Within r2SCAN meta-GGA, In2Si2O7 (C2/m) is found to have a vibrational contribution to the free energy at 50 K of 85 meV/atom, a vibrational contribution to the free energy at 100 K of 84 meV/atom, a vibrational contribution to the free energy at 200 K of 76 meV/atom, a vibrational contribution to the free energy at 298 K of 62 meV/atom, a vibrational contribution to the free energy at 600 K of -13 meV/atom and a vibrational contribution to the free energy at 1000 K of -165 meV/atom.
Na4Au2PSb (Amm2) was studied in HISS (remark: without LO-TO splitting), where its highest optical phonon frequency at Γ equals 329 cm^-1.
LuCrO4 (I4122) was studied in r²SCAN+U and HSE06, where its highest polar longitudinal optical phonon frequency equals 948 cm^-1.
Ca2MgNi16 (R3m) was studied in r2SCAN meta-GGA, where its crystallographic density Dx equals 7.24 g cm⁻³, its decomposition energy (negative if stable) equals 16 meV/atom, its energy of cohesion equals 4.29 eV atom⁻¹ and its density of states at the Fermi level equals 0.99 per eV per atom.
Within r2SCAN meta-GGA, La12Zn5Sn (Immm) is found to have a partial DOS of La 5d states at EF per eV and La atom of 1.07, a partial DOS of La 4f states at EF per eV and La atom of 0.11, a partial DOS of Zn 3d states at EF per eV and Zn atom of 0.015, a partial DOS of Sn 5s states at EF per eV and Sn atom of 0.026 and a partial DOS of Sn 5p states at EF per eV and Sn atom of 0.46.
α-cristobalite SiO2 (P41212) (+0.5% biaxial strain in the (001) plane) was studied in MACE-MPA-0 (machine-learned potential), where its strain energy Es equals 0.145 meV/atom and its average of the two in-plane principal stresses (tension taken as positive) equals 0.309 GPa.
Within r²SCAN with spin–orbit coupling, hole carriers in zincblende beryllium oxide is found to have a (S²σ/τ)_max at T = 300 K of 30 ×10¹⁰ W/(m K² s), a (S²σ/τ)_max at T = 600 K of 72 ×10¹⁰ W/(m K² s) and a (S²σ/τ)_max at T = 900 K of 110 ×10¹⁰ W/(m K² s).
Within r²SCAN+rVV10, MnFeTe2 (P-4m2) is found to have an energy above hull (E_hull) of 71 meV/atom, an energy of cohesion of 3.61 eV atom⁻¹, a crystallographic density Dx of 5.68 g cm⁻³ and a ΔEf with SOC of -0.256 eV atom⁻¹.